Computed values

Within r2SCAN, SrRh₆Ge₄ (No. 187) is found to have an energy above the ground-state hull of 0.0 meV per atom, a cohesion energy of 5.22 eV atom⁻¹, a density of states at the Fermi level of 0.38 per eV per atom, a bare electronic specific heat coefficient γ of 9.8 mJ/(mol K²) and a ρ of 9.56 g/cm³.
Within r2SCAN, Sc₈FeSn₂ (No. 71) is found to have an energy above the ground-state hull of 65 meV per atom, a cohesion energy of 4.27 eV atom⁻¹, a density of states at the Fermi level of 0.75 per eV per atom, a bare electronic specific heat coefficient γ of 19.5 mJ/(mol K²), a ρ of 4.49 g/cm³ and a formation enthalpy with spin-orbit coupling of -0.328 eV atom⁻¹.
BaAu2SnSi (P4/nmm) was studied in r2SCAN, where its energy above the ground-state hull equals 21 meV per atom, its cohesion energy equals 3.93 eV atom⁻¹, its density of states at the Fermi level equals 0.39 per eV per atom, its bare electronic specific heat coefficient γ equals 4.55 mJ/(mol K²), its ρ equals 9.54 g/cm³ and its formation enthalpy with spin-orbit coupling equals -0.581 eV atom⁻¹.
WNi5Ir4 (P-1) was studied in r2SCAN, where its energy above the ground-state hull equals 101 meV per atom, its cohesion energy equals 6.02 eV atom⁻¹, its density of states at the Fermi level equals 0.96 per eV per atom, its bare electronic specific heat coefficient γ equals 22.7 mJ/(mol K²), its ρ equals 16.39 g/cm³ and its formation enthalpy with spin-orbit coupling equals -0.057 eV atom⁻¹.
Within r2SCAN, LaCuSn (No. 216) is found to have an energy above the ground-state hull of 10 meV per atom, a cohesion energy of 4.35 eV atom⁻¹, a density of states at the Fermi level of 0.07 per eV per atom, a bare electronic specific heat coefficient γ of 0.45 mJ/(mol K²), a ρ of 7.00 g/cm³ and a formation enthalpy with spin-orbit coupling of -0.659 eV atom⁻¹.
Sr₃CaMg₃ (No. 65) was studied in r2SCAN, where its energy above the ground-state hull equals 93 meV per atom, its cohesion energy equals 1.79 eV atom⁻¹, its density of states at the Fermi level equals 0.78 per eV per atom, its bare electronic specific heat coefficient γ equals 12.88 mJ/(mol K²) and its ρ equals 2.26 g/cm³.
YAgAu₃ (No. 11) was studied in r2SCAN, where its energy above the ground-state hull equals 55 meV per atom, its cohesion energy equals 4.00 eV atom⁻¹, its density of states at the Fermi level equals 0.31 per eV per atom, its bare electronic specific heat coefficient γ equals 3.70 mJ/(mol K²), its ρ equals 13.49 g/cm³ and its formation enthalpy with spin-orbit coupling equals -0.553 eV atom⁻¹.
Ca4HgSn2 (R-3m) was studied in r2SCAN, where its energy above the ground-state hull equals 8 meV per atom, its cohesion energy equals 2.93 eV atom⁻¹, its density of states at the Fermi level equals 0.02 per eV per atom, its bare electronic specific heat coefficient γ equals 0.35 mJ/(mol K²), its ρ equals 4.53 g/cm³ and its formation enthalpy with spin-orbit coupling equals -0.747 eV atom⁻¹.
Na2RhP2 (P4/mbm) was studied in r2SCAN, where its energy above the ground-state hull equals 0.0 meV per atom, its cohesion energy equals 3.57 eV atom⁻¹, its density of states at the Fermi level equals 0.22 per eV per atom, its bare electronic specific heat coefficient γ equals 2.65 mJ/(mol K²) and its ρ equals 4.11 g/cm³.
Within r2SCAN, MnPd₃Sn (No. 15) is found to have an energy above the ground-state hull of 31 meV per atom, a cohesion energy of 4.26 eV atom⁻¹, a density of states at the Fermi level of 0.35 per eV per atom, a bare electronic specific heat coefficient γ of 4.15 mJ/(mol K²), a ρ of 10.23 g/cm³ and a formation enthalpy with spin-orbit coupling of -0.498 eV atom⁻¹.
Within r2SCAN, HfMnPt₂ (No. 123) is found to have an energy above the ground-state hull of 67 meV per atom, a cohesion energy of 6.16 eV atom⁻¹, a density of states at the Fermi level of 0.44 per eV per atom, a bare electronic specific heat coefficient γ of 4.12 mJ/(mol K²), a ρ of 15.61 g/cm³ and a formation enthalpy with spin-orbit coupling of -0.906 eV atom⁻¹.
LiMn₂ZrSe₆ (No. 164) was studied in r²SCAN+rVV10, where its energy above the ground-state hull equals 42 meV per atom, its cohesion energy equals 4.13 eV atom⁻¹, its density of states at the Fermi level equals 0.22 per eV per atom, its bare electronic specific heat coefficient γ equals 5.2 mJ/(mol K²) and its ρ equals 5.28 g/cm³.